MACE-MPA-0+D3(BJ) (machine-learned potential) gives NaNbS3 (R3c) a cell volume (hexagonal axes, 30 atoms) of 639.4 Å³. HSE06+D3 gives CCl3F3Si (C2/m) a cell volume V of 703.4 Å³ and a number of atoms in the cell of 32. SevenNet-0+D3(BJ) (machine-learned potential) gives LiBaF3 (Pm-3m) a cell volume V (5 atoms) of 64.93 Å³ and a volume per atom of 12.99 Å³. DFT (PBEsol) gives Cs4Si3S3 (Fmm2) a unit cell volume of 1369 Å³ and a number of atoms in the cell of 40. BLYP predicts that In3Ta2 (P4/m) has a volume of the conventional unit cell of 217.5 Å³, a number of atoms in the cell of 10 and a volume per atom of 21.75 Å³. DFT (r2SCAN) gives AsNZr3 (Cmcm) a conventional cell volume (Z = 4) of 334.0 Å³. r2SCAN+rVV10 predicts that AgBiOS (P4/nmm) has a unit cell volume (Z = 2) of 140.5 Å³. DFT (LDA) gives CuInS3Sr (Cmcm) a cell volume V of 467.8 Å³ and a number of formula units Z of 4.